DFT results

crystal; symmetry; method; result
Y₃MgIn₂; P4/mmm, #123; r2SCAN meta-GGA; "imaginary part of the dielectric constant due to interband transitions at 0.5 eV 16; imaginary part of the dielectric constant due to interband transitions at 0.75 eV 11; imaginary part of the dielectric constant due to interband transitions at 1 eV 26; imaginary part of the dielectric constant due to interband transitions at 1.25 eV 39; imaginary part of the dielectric constant due to interband transitions at 1.5 eV 34; imaginary part of the dielectric constant due to interband transitions at 2 eV 22"
V₂RuGe; P2₁/m, #11; r2SCAN meta-GGA; "imaginary part of the dielectric constant due to interband transitions at 3 eV 23; imaginary part of the dielectric constant due to interband transitions at 5 eV 12"
CaLa₂In; P4/mmm, #123; r2SCAN meta-GGA; "imaginary part of the dielectric constant due to interband transitions at 3 eV 7.3; imaginary part of the dielectric constant due to interband transitions at 5 eV 6.8"
SrMg₂Cu₂Ge₂; R3̄m, #166; r2SCAN meta-GGA; "imaginary part of the dielectric constant due to interband transitions at 3 eV 23; imaginary part of the dielectric constant due to interband transitions at 5 eV 7.2"
PrCuAl₃; I4mm, #107; r2SCAN meta-GGA; "imaginary part of the dielectric constant due to interband transitions at 3 eV 16; imaginary part of the dielectric constant due to interband transitions at 5 eV 7.5"
BaPtCu₂; R3m, #160; r2SCAN meta-GGA; "imaginary part of the dielectric constant due to interband transitions at 0.5 eV 46; imaginary part of the dielectric constant due to interband transitions at 0.75 eV 20; imaginary part of the dielectric constant due to interband transitions at 1 eV 14; imaginary part of the dielectric constant due to interband transitions at 1.25 eV 14; imaginary part of the dielectric constant due to interband transitions at 1.5 eV 11; imaginary part of the dielectric constant due to interband transitions at 2 eV 11"
LaAuZn₂Al; Imm2, #44; r2SCAN meta-GGA; "imaginary part of the dielectric constant due to interband transitions at 3 eV 11; imaginary part of the dielectric constant due to interband transitions at 5 eV 7.4"
ScTiCo; P6̄2m, #189; r2SCAN meta-GGA; "imaginary part of the dielectric constant due to interband transitions at 0.5 eV 36; imaginary part of the dielectric constant due to interband transitions at 0.75 eV 23; imaginary part of the dielectric constant due to interband transitions at 1 eV 23; imaginary part of the dielectric constant due to interband transitions at 1.25 eV 29; imaginary part of the dielectric constant due to interband transitions at 1.5 eV 28; imaginary part of the dielectric constant due to interband transitions at 2 eV 19"
Sr₂Ag₃Ga; Pmm2, #25; r2SCAN meta-GGA; "imaginary part of the dielectric constant due to interband transitions at 3 eV 5.3; imaginary part of the dielectric constant due to interband transitions at 5 eV 3.5"
YSc3Se4; Cmmm; r2SCAN meta-GGA; "imaginary part of the dielectric constant due to interband transitions at 0.5 eV 8.2; imaginary part of the dielectric constant due to interband transitions at 0.75 eV 3.7; imaginary part of the dielectric constant due to interband transitions at 1 eV 3.0; imaginary part of the dielectric constant due to interband transitions at 1.25 eV 2.5; imaginary part of the dielectric constant due to interband transitions at 1.5 eV 2.2; imaginary part of the dielectric constant due to interband transitions at 2 eV 2.1"
Sr₅CaZn₄; P4/mmm, #123; r2SCAN meta-GGA; "imaginary part of the dielectric constant due to interband transitions at 3 eV 3.2; imaginary part of the dielectric constant due to interband transitions at 5 eV 3.9"
InGa₅Sn; P4/mmm, #123; r2SCAN meta-GGA; "imaginary part of the dielectric constant due to interband transitions at 0.5 eV 154; imaginary part of the dielectric constant due to interband transitions at 0.75 eV 122; imaginary part of the dielectric constant due to interband transitions at 1 eV 85; imaginary part of the dielectric constant due to interband transitions at 1.25 eV 58; imaginary part of the dielectric constant due to interband transitions at 1.5 eV 41; imaginary part of the dielectric constant due to interband transitions at 2 eV 22"
KRuRhAs2; I-4m2; r2SCAN meta-GGA; "imaginary part of the dielectric constant due to interband transitions at 3 eV 10; imaginary part of the dielectric constant due to interband transitions at 5 eV 4.1"
Ca₃AgAl₃Ge₂; P6̄2m, #189; r2SCAN meta-GGA; "imaginary part of the dielectric constant due to interband transitions at 0.5 eV 7.5; imaginary part of the dielectric constant due to interband transitions at 0.75 eV 10; imaginary part of the dielectric constant due to interband transitions at 1 eV 18; imaginary part of the dielectric constant due to interband transitions at 1.25 eV 38; imaginary part of the dielectric constant due to interband transitions at 1.5 eV 31; imaginary part of the dielectric constant due to interband transitions at 2 eV 31"
LaRu₂P₂; I4/mmm, #139; r2SCAN meta-GGA; "imaginary part of the dielectric constant due to interband transitions at 0.5 eV 16; imaginary part of the dielectric constant due to interband transitions at 0.75 eV 15; imaginary part of the dielectric constant due to interband transitions at 1 eV 16; imaginary part of the dielectric constant due to interband transitions at 1.25 eV 11; imaginary part of the dielectric constant due to interband transitions at 1.5 eV 13; imaginary part of the dielectric constant due to interband transitions at 2 eV 14"
Li₆Au₅Cd; Immm, #71; r2SCAN meta-GGA; "imaginary part of the dielectric constant due to interband transitions at 0.5 eV 55; imaginary part of the dielectric constant due to interband transitions at 0.75 eV 26; imaginary part of the dielectric constant due to interband transitions at 1 eV 21; imaginary part of the dielectric constant due to interband transitions at 1.25 eV 23; imaginary part of the dielectric constant due to interband transitions at 1.5 eV 28; imaginary part of the dielectric constant due to interband transitions at 2 eV 16"